{"formula": "scandium iridium selenide (Sc6IrSe2)", "sg": "P-62m, no. 189", "xc": "r²SCAN", "reflectance at a wavelength of 450 nm [%]": 36, "reflectance at a wavelength of 550 nm [%]": 53, "reflectance at a wavelength of 633 nm [%]": 59, "reflectance at a wavelength of 650 nm [%]": 60}
{"formula": "lanthanum rhodium silicide (LaRh5Si2)", "sg": "Immm, no. 71", "case": "(100) face, LaRh5Si2 termination above LaRh5Si2", "xc": "r²SCAN", "E_vac − EF [eV]": 4.21}
{"formula": "AsP", "sg": "P-3m1, no. 164", "xc": "r2SCAN+rVV10", "resistivity × MFP, worst axis [×10⁻¹⁶ Ω m²]": 317}
{"formula": "intermetallic Ti5Pd6Sn", "sg": "Immm, no. 71", "xc": "r²SCAN", "average atomic basin volume of titanium from Bader analysis [Å^3]": 10.8, "average atomic basin volume of palladium from Bader analysis [Å^3]": 19.6, "average atomic basin volume of tin from Bader analysis [Å^3]": 18.5}
{"formula": "CuPt-ordered GaAlAs2", "sg": "R3m", "case": "at 300 K", "xc": "r²SCAN", "phonon frequency below which 50% of the heat is carried [cm^-1]": 65, "phonon frequency below which 90% of the heat is carried [cm^-1]": 122}
{"formula": "Sr3CaMn2FeO10", "sg": "I4mm, no. 107", "xc": "r2SCAN+U", "remark": "metallic, and in good metals electrons carry most of the heat", "Pugh ratio (K/G)": 1.64, "longitudinal wave velocity [km s⁻¹]": 7.29, "sound velocity vT (shear mode) [km s⁻¹]": 4.23, "average sound velocity [km s⁻¹]": 4.69, "Debye temp. [K]": 615, "lower limit of lattice thermal conductivity [W m-1 K-1]": 1.7}
{"formula": "intermetallic Co2Ni5Ir2", "sg": "P-1, no. 2", "xc": "r²SCAN", "resistivity × MFP, worst axis [×10⁻¹⁶ Ω m²]": 11.2, "degree of spin polarization of the current [%]": 29}
{"formula": "Pt2In3", "sg": "P-3m1", "case": "-1% uniaxial strain along [11-20]", "xc": "r²SCAN", "average DOS within approximately ±0.2 eV of the Fermi level [states/eV per atom]": 0.223, "uniaxial normal stress (compression negative) [GPa]": -0.951}
{"formula": "K3HoSi2O7", "sg": "P6_3/mcm, no. 193", "xc": "r²SCAN", "average electron effective mass [m_0]": 0.58}
{"formula": "magnesium manganese selenide (MgMnSe2)", "sg": "P-4m2, no. 115", "xc": "r2SCAN+rVV10 and HSE06", "remark": "signs depend on the cell's orientation", "e15 [C/m2]": -0.20, "e31 [C/m2]": -0.16}
{"formula": "CoCu3", "sg": "R-3m", "xc": "PBEsol", "average DOS within approximately ±0.2 eV of the Fermi level [states/eV per atom]": 0.666, "average Fermi velocity [10⁵ m/s]": 4.251, "degree of spin polarisation around EF [%]": -49.95, "modulus of rigidity (Hill average) [GPa]": 70.59, "Hill Young's modulus EH [GPa]": 187.5, "second-order elastic constant C11 [GPa]": 308.7}
{"formula": "wurtz-stannite copper zinc silicon sulfide", "case": "substitutional titanium on the silicon site (TiSi), 1 in 4", "xc": "evGW0@r2SCAN", "computed widest gap in the density of states around EF [eV]": 2.374, "computed energy gap between occupied and unoccupied states [eV]": 2.374, "expt.": "undoped Cu2ZnSiS4 (orthorhombic, wurtzite-derived, Pmn21): band gap 3.25 eV"}